DFT results

Task: estimate the r²SCAN with HSE06 band edges result for the Ca_{Mg} defect in CaMgSi2O6 (calcium magnesium metasilicate) [C2/c].
Answer: unpaired electron number in the q = +1 state 1 and unpaired electron number in the q = 0 state 0.00

Task: estimate the r²SCAN+rVV10 with HSE06 band edges result for the Te_{Zn} defect in ordered Cd0.5Zn0.5Te [R3m].
Answer: unpaired electron number in the q = +1 state 1, unpaired electron number in the q = 0 state 0.00, unpaired electron number in the q = -1 state 1 and unpaired electron number in the q = -2 state 0.00

Task: estimate the r²SCAN+rVV10 with HSE06 band edges result for the N_{Se} defect in In2Te2Se [Cc].
Answer: unpaired electron number in the q = +2 state 1, unpaired electron number in the q = +1 state 0.00, unpaired electron number in the q = 0 state 1 and unpaired electron number in the q = -1 state 0.00

Q: What does r²SCAN with HSE06 band edges give for the V_{F} defect in Ca5B3O9F [Cm]?
A: The unpaired electron number in the q = +1 state is 0.00, the unpaired electron number in the q = 0 state is 1 and the unpaired electron number in the q = -1 state is 0.00.

Q: What does r²SCAN with HSE06 band edges give for the Zn_{Mg} defect in MgCN2 (magnesium cyanamide) [R-3m]?
A: The unpaired electron number in the q = 0 state is 0.00, the unpaired electron number in the q = -1 state is 1 and the unpaired electron number in the q = -2 state is 0.00.

Q: What does r²SCAN with HSE06 band edges give for the V_{S} defect in MgCu2SiSe2S2 [Fmm2]?
A: The unpaired electron number in the q = +2 state is 0.00, the unpaired electron number in the q = 0 state is 0.00, the unpaired electron number in the q = -1 state is 1 and the unpaired electron number in the q = -2 state is 0.00.

Q: What does r²SCAN with HSE06 band edges give for the N_{O} defect in Ba2Sc2B4O11 [C2/c] (crystallographic site 4e, x/a = 0, y/b = 0.58, z/c = 0.25)?
A: The unpaired electron number in the q = +1 state is 0.00, the unpaired electron number in the q = 0 state is 1 and the unpaired electron number in the q = -1 state is 0.00.

Task: estimate the r²SCAN+rVV10 with HSE06 band edges result for Sb on Se's site in γ-GaSe [R3m] (site 3a at 0 0 0.29).
Answer: unpaired electron number in the q = 0 state 1 and unpaired electron number in the q = -1 state 0.00

Q: What does r²SCAN with HSE06 band edges give for the Fe_{i} defect in cubic dysprosium oxide (remark: further charges may be stable)?
A: The unpaired electron number in the q = +2 state is 4, the unpaired electron number in the q = +1 state is 3, the unpaired electron number in the q = 0 state is 2 and the unpaired electron number in the q = -1 state is 1.

Task: estimate the r²SCAN with HSE06 band edges result for V on Li's site in LiBeP [P4/nmm].
Answer: unpaired electron number in the q = +1 state 3 and unpaired electron number in the q = 0 state 4

Task: estimate the r²SCAN with HSE06 band edges result for the Ni_{i} defect in 4H-silicon carbide (remark: further charges may be stable).
Answer: unpaired electron number in the q = +2 state 2, unpaired electron number in the q = +1 state 1 and unpaired electron number in the q = 0 state 0.00

Q: What does r²SCAN with HSE06 band edges give for the Li_{i} defect in V2O11Se2 [C2/c]?
A: The unpaired electron number in the q = +1 state is 0.00 and the unpaired electron number in the q = 0 state is 1.